crystal  symmetry  case  functional  remark  result
Rb2BaNb2O7  C2/m  -  r2SCAN  -  VB1–VB2 splitting 0.00 eV
Y₂ScNi₂Bi₅  No. 6  -  r2SCAN+rVV10  -  calculated density 9.00 g cm⁻³; formation energy with respect to competing phases 24 meV per atom; cohesive energy (E_coh) 4.19 eV atom⁻¹; DOS at E_F 0.07 per eV per atom
LaIrPdP₂  No. 129  -  r2SCAN  -  ratio of absorption cross-section to particle volume for a small sphere suspended in water at wavelengths of 400 to 700 nm 16 μm²/μm³; ratio of absorption cross-section to particle volume for a small sphere suspended in water at wavelengths of 700 to 1350 nm 9.0 μm²/μm³
K₂SnHfSe₄  No. 74  -  rSCAN  doubtful: it includes the strain energy of another functional's geometry  heat of formation -1.25 eV atom⁻¹
MgCd2S3  Imm2  -  r2SCAN  -  calculated bandgap energy 2.24 eV
Al₄P₃As  No. 156  -  rSCAN  -  atomic volume 21.1 Å³/atom
Ca₂Ir₂Ga  No. 71  -  r2SCAN  -  second-order elastic constant C11 172 GPa; second-order elastic constant C12 110 GPa; second-order elastic constant C13 51.3 GPa; second-order elastic constant C22 217 GPa; second-order elastic constant C23 53.0 GPa; second-order elastic constant C33 132 GPa
TiCo₃/6H-SiC(0001) Schottky contact  -  -  r2SCAN with HSE06 band edges  this method failed its lab check  n-type barrier height 1.44 eV; p-type barrier height 1.47 eV
CsDyS₂  No. 166  -  r2SCAN+rVV10  -  atomic volume 28.5 Å³/atom
Ca₂FeO₃Cl (101)  No. 129  outermost layer O, subsurface Fe, from the bulk band edges  HSE06  -  surface electron affinity χ 2.20 eV
AgPbSbS₃  No. 14  -  r2SCAN  -  number of electrons in occupied 4d states per Ag atom 9.9; band center ε_4d − E_VBM of occupied Ag states -3.30 eV; number of electrons in occupied 6s states per Pb atom 1.9; band center ε_6s − E_VBM of occupied Pb states -7.68 eV; number of electrons in occupied 6p states per Pb atom 1.5; number of electrons in occupied 5s states per Sb atom 1.8
Mn2V3O8  C2/m  at 600 K  r2SCAN+U  -  ω at 50% κ_ph accumulation (100 nm grains) 82 cm^-1; ω at 90% κ_ph accumulation (100 nm grains) 288 cm^-1